| formula | space group | method | lowest phonon frequency at cell-doubling wave vectors from r2SCAN (negative values denote imaginary modes) [cm-1] | highest Γ-point phonon frequency without LO-TO splitting (r2SCAN) [cm-1] | minimum optical phonon frequency at q = 0 (r2SCAN, imaginary given as negative) [cm-1] | average phonon frequency ⟨ω⟩ calculated with r2SCAN [cm-1] | E_ZPE (r2SCAN) [meV/atom] | ratio of upper to lower edge energy of the lowest-energy phonon gap with the r2SCAN meta-GGA (taken as 1 if gapless) |
|---|---|---|---|---|---|---|---|---|
| ZnSnSbAs | Cc | r2SCAN+rVV10, harmonic | 41 | 237 | 54 | 143 | 26.6 | 1.06 |